Task: estimate the r2SCAN meta-GGA result for CoPSe (Pbca).
Answer: electron effective mass m* 1.30 m_0